1. SiSn [F-43m, cubic]: PET-MAD-S 1.6 (machine-learned potential) cell volume 219.2 Å³, number of formula units Z 4, volume per atom 27.40 Å³
2. FeGe [Pnma]: r²SCAN cell volume (Z = 4) 110.5 Å³
3. Mo3As5 [P-4n2, tetragonal]: r²SCAN+rVV10 cell volume 518.7 Å³, number of formula units Z 4
4. La2FeAlO6 [P4/mmm, tetragonal]: PET-OMat-S (machine-learned potential) cell volume (10 atoms) 112.5 Å³
5. Zn8SeTe7 [Pmm2, orthorhombic]: r²SCAN+D4+SOC cell volume 439.6 Å³, number of atoms in the cell 16, volume per atom 27.47 Å³
6. YAgSSe [P21]: rMS-RPBEl cell volume 188.8 Å³, number of formula units Z 2
7. Sr4SbBiO [I4mm, tetragonal]: PET-MAD-S 1.6 (machine-learned potential) cell volume (14 atoms) 438.3 Å³
8. MgMnCo4Au2N2 [I4/mmm, tetragonal]: HISS cell volume 254.8 Å³, number of formula units Z 2, volume per atom 12.74 Å³
9. W2Ti2S7Se [Cm]: PBE+D3(BJ) cell volume 435.3 Å³, number of atoms in the cell 24
10. Pb3SnO4 [Imma, orthorhombic]: rev-vdW-DF2 cell volume 637.9 Å³, number of formula units Z 4
11. La3FeSb [P4mm]: r²SCAN cell volume 144.0 Å³, number of formula units Z 1
12. K3Mn2VO8 [P-3m1, trigonal]: PBE+U cell volume (Z = 1) 209.3 Å³